As4Se3 (space group R-3m)
functional: r²SCAN+D3(BJ)
unit cell volume (hexagonal axes): 479.0 Å³
number of formula units Z: 3
volume per atom: 22.81 Å³

trigonal Ir2NiSi2 (space group P-3m1, no. 164)
functional: r²SCAN+rVV10
unit cell volume (Z = 1): 66.47 Å³
volume per atom: 13.29 Å³

ZrMn2 (space group Fd-3m)
functional: r²SCAN
unit cell volume (Z = 8): 396.0 Å³
volume per atom: 16.50 Å³

double perovskite OsInSr2O6
functional: HSE06
unit cell volume (20 atoms): 261.0 Å³

tetragonal Ag2BaAs2 (space group I4/mmm, no. 139)
functional: PET-MAD-S 1.6 (machine-learned potential)
unit cell volume: 234.6 Å³
number of formula units Z: 2

monoclinic SnCdPbTe2Se (space group Cm, no. 8)
functional: PET-OMat-S (machine-learned potential)
unit cell volume (24 atoms): 749.0 Å³

A15 Ti3Ir (space group Pm-3n)
functional: rMS-RPBEl
unit cell volume (8 atoms): 125.3 Å³

hexagonal GeSb4Te7
functional: SCAN+rVV10
unit cell volume: 373.2 Å³
number of formula units Z: 1

anatase TiO2 (space group I41/amd)
functional: GGA-PBEsol
unit cell volume (12 atoms): 136.2 Å³

Hf3MoNb2N6 (space group P-3m1)
functional: MACE-MPA-0 (machine-learned potential)
unit cell volume: 135.7 Å³
number of formula units Z: 1

trigonal Tc2FeBa3O9 (space group P-3m1, no. 164)
functional: r²SCAN+U
unit cell volume (Z = 1): 195.0 Å³
volume per atom: 13.00 Å³

Al3O4 (space group P-3)
functional: r²SCAN
unit cell volume: 564.5 Å³
number of atoms in the cell: 63
volume per atom: 8.960 Å³

tetragonal In2Cd3MgCa6 (space group I4mm, no. 107)
functional: SOGGA
unit cell volume: 655.6 Å³
number of formula units Z: 2

monoclinic SnInAu4 (space group C2, no. 5)
functional: PET-MAD-S 1.6 (machine-learned potential)
remark: doubtful
unit cell volume: 251.9 Å³
number of formula units Z: 2

half-Heusler SnPtTi
functional: LDA
unit cell volume (Z = 4): 227.8 Å³
volume per atom: 18.98 Å³

rhombohedral Co3Pd2 (space group R-3m, no. 166)
functional: MEAM (force field)
unit cell volume (hexagonal axes): 191.1 Å³
number of atoms in the cell: 15

β-KSiH3
functional: r²SCAN
unit cell volume: 316.8 Å³
number of formula units Z: 4
volume per atom: 15.84 Å³

cubic SrBa (space group Pm-3m, no. 221)
functional: PET-OMAD-S (machine-learned potential)
unit cell volume: 110.6 Å³
number of formula units Z: 1
volume per atom: 55.32 Å³

orthorhombic PtCuPd4Fe2 (space group Cmmm, no. 65)
functional: GGA-PBEsol
unit cell volume (16 atoms): 218.7 Å³
volume per atom: 13.67 Å³

tetragonal SnZnCuAgTe4 (space group I-4, no. 82)
functional: r²SCAN+rVV10
unit cell volume: 477.0 Å³
number of atoms in the cell: 16

monoclinic TaTl2Cl2Br4 (space group C2/m, no. 12)
functional: MACE-MPA-0 (machine-learned potential)
unit cell volume (18 atoms): 588.7 Å³

orthorhombic Mn4BiCsTe3 (space group Amm2, no. 38)
functional: HSE06
unit cell volume (Z = 2): 688.0 Å³

tetragonal Pd5ScSb (space group P4/mmm, no. 123)
functional: HSE06
unit cell volume: 119.6 Å³
number of formula units Z: 1

tetragonal Sc4BAs2 (space group I4/mmm, no. 139)
functional: SCAN+rVV10
unit cell volume (14 atoms): 272.8 Å³
volume per atom: 19.49 Å³